With r2SCAN+rVV10, we obtain for Nb2WSeS5 (Cm, No. 8) an electronic density of states N(EF) with SO coupling of 0.57 per eV per atom.

Calculations on Sc3RuAl3Si2 (P-62m, No. 189) with r2SCAN meta-GGA yield a compression modulus of 117 GPa.

With r2SCAN meta-GGA, we obtain for Nb3W4Mo (P4/mmm) a 11 component of the elastic stiffness tensor in Voigt notation of 433 GPa, a 12 component of the elastic stiffness tensor in Voigt notation of 173 GPa, a 13 component of the elastic stiffness tensor in Voigt notation of 168 GPa, a 33 component of the elastic stiffness tensor in Voigt notation of 432 GPa, a 44 component of the elastic stiffness tensor in Voigt notation of 83.0 GPa and a 66 component of the elastic stiffness tensor in Voigt notation of 81.4 GPa.

With r2SCAN meta-GGA, we obtain for Ca2PtP (Amm2) a mean ε2 over 800–2500 nm (interband only, no Drude term) of 9.6.